DFT results

| compound | symmetry | theory | remark | result |
|---|---|---|---|---|
| tantalum metal (Ta) | Fm-3m, no. 225 | DFT-r2SCAN | - | unit cell volume 74.53 Å³; number of atoms in the cell 4 |
| YGaO2S | P4mm, no. 99 | PET-OMAD-S (machine-learned potential) | - | unit-cell volume 76.13 Å³; number of formula units Z 1 |
| CdZn4S2Se3 | Imm2 | DFT-PBEsol | - | unit cell volume 442.0 Å³; number of formula units Z 2 |
| Ca3Zn4Si2 | Imm2 | DFT-r2SCAN | - | unit-cell volume (Z = 4) 714.6 Å³ |
| TiW2 | Fmmm | MACE-MPA-0 (machine-learned potential) | - | conventional cell volume 193.2 Å³; number of formula units Z 4 |
| Au2Al | P63/mmc, no. 194 | DFT-HSE06 | doubtful: it relaxed to a cell whose proportions differ from the given one's by over 8% | cell volume V 101.9 Å³; number of formula units Z 2; volume per atom 16.98 Å³ |
| Pb6ZnS2Se5 | R3m, no. 160 | PET-OMAD-S (machine-learned potential) | - | unit cell volume (hexagonal axes) 1395 Å³; number of atoms in the cell 42 |
| BiTi2TaO8 | C2/m | DFT-r2SCAN | - | unit-cell volume (Z = 2) 307.2 Å³; volume per atom 12.80 Å³ |
| La24BiGa7O48 | Cm, no. 8 | r2SCANh | - | cell volume 2547 Å³; number of formula units Z 2 |
| Ta2Se3 | P21/m, no. 11 | DFT-r2SCAN | - | unit cell volume (Z = 2) 203.4 Å³; volume per atom 20.34 Å³ |
| AlB2 | P6/mmm | DFT-PBEsol | - | unit cell volume (3 atoms) 25.44 Å³ |
| Mg2CdZn2O5 | R3m, no. 160 | MACE-MPA-0 (machine-learned potential) | - | unit-cell volume (hexagonal axes) 395.0 Å³; number of formula units Z 3 |
| NiAu2As2 | P2/m | r2SCAN+rVV10 | - | volume of the unit cell 1255 Å³; number of formula units Z 15 |
| Sc5HfSb6 | C2/m, no. 12 | r2SCAN+rVV10 | - | unit cell volume 597.1 Å³; number of atoms in the cell 24 |
| V8CrMo3 | C2/m, no. 12 | DFT-r2SCAN | - | unit cell volume (Z = 2) 327.8 Å³ |
| TiPtNiAl | F-43m, no. 216 | DFT (LDA) | - | conventional cell volume 214.6 Å³; number of formula units Z 4 |
| D019 Zr3Al | - | DFT-r2SCAN | - | cell volume V 168.7 Å³; number of formula units Z 2 |
| Nb2Ru4Mo3 | P-3m1 | DFT-PBEsol | - | unit-cell volume (Z = 1) 136.2 Å³ |
| Mg8LaPr3 | P-4m2, no. 115 | DFT-PBE | - | unit-cell volume (12 atoms) 335.0 Å³ |
| Ge3Ir2Se3 | R-3, no. 148 | r2SCAN+rVV10 | - | cell volume (hexagonal axes, Z = 6) 951.4 Å³ |
| Lu2SiI2 | R-3m | rev-vdW-DF2 | - | unit cell volume (hexagonal axes, Z = 3) 453.6 Å³ |
| CoV | P4/mmm | SOGGA | - | conventional cell volume (2 atoms) 22.36 Å³; volume per atom 11.18 Å³ |
| lithium indium oxide (LiInO2) | I41/amd, no. 141 | DFT-PBEsol | - | volume of the conventional unit cell 174.5 Å³; number of atoms in the cell 16 |
| In3AlAs3Sb | Pmm2 | DFT-PBEsol | - | unit-cell volume (8 atoms) 225.2 Å³; volume per atom 28.14 Å³ |
| V5GaC2 | Immm, no. 71 | DFT-r2SCAN | - | volume of the unit cell 181.0 Å³; number of formula units Z 2; volume per atom 11.31 Å³ |
| Ba3FeO5 | Pnma, no. 62 | DFT-r2SCAN | - | cell volume V 630.4 Å³; number of formula units Z 4 |
| trirutile MgBi2O6 | - | PET-OMat-S (machine-learned potential) | - | unit cell volume (Z = 2) 241.7 Å³ |
| Fe4Pt | I4/m, no. 87 | DFT-PBEsol | - | unit-cell volume (10 atoms) 121.1 Å³ |
| SnZrBr6 | C2/m | rev-vdW-DF2 | - | unit cell volume 526.6 Å³; number of formula units Z 2 |
| Sr2AuSb | Amm2, no. 38 | DFT-PBEsol | - | volume of the unit cell (8 atoms) 246.9 Å³ |
| LaRuSbO6 | P312, no. 149 | CHGNet 0.3.0 (machine-learned potential) | - | cell volume 126.9 Å³; number of atoms in the cell 9; volume per atom 14.10 Å³ |
| UIr2Be2 | I4/mmm | DFT-r2SCAN | - | cell volume (10 atoms) 152.1 Å³ |